Computed values

Calculations on Na$_{2}$TlInBr$_{4}$ (sodium thallium indium bromide) in No. 10 (uniaxially strained by +3% along [100], zero transverse strain) with MACE-MPA-0 (machine-learned potential) yield a lowest zone-center optical phonon frequency (negative if imaginary) of 25.95 cm-1. With r2SCANh, we obtain for K$_{2}$CdSnTeSeS$_{2}$ in No. 1 a theoretical smallest valence-to-conduction band separation at the same k-point of 2.95 eV, a theoretical band gap including spin-orbit coupling of 2.84 eV, a mass per unit volume of 4.12 g/cm^3 and an energy above the convex hull of competing phases of 28 meV atom⁻¹. With r2SCAN, we obtain for LaYRu$_{4}$P$_{4}$ (lanthanum yttrium ruthenium phosphide) in No. 123 a Drude plasma energy ħΩ_p of 4.15 eV, a v$_{F}$,rms of 5.49 ×10⁵ m/s, a ρ$_{0λ}$ product of 16.5 ×10⁻¹⁶ Ω m², a smallest principal plasma frequency of 3.83 eV, an ω$_{p}$,max of 4.72 eV and a ρ$_{0λ}$ along the best axis of 12.7 ×10⁻¹⁶ Ω m². With PBEsol, we obtain for GaB$_{2}$As$_{3}$ in No. 186 (-1% isotropic strain within the (0001) plane) a V/N of 16 Å^3/atom.